Simulation summary

When SnHPO$_3$ [Cc, monoclinic] is calculated with r2SCAN+rVV10, the E$_{hull}$ is 6 meV atom⁻¹, the cohesive energy E$_c$ is 4.65 eV/atom, the density is 3.94 g/cc and the formation energy with SOC is -1.661 eV/atom.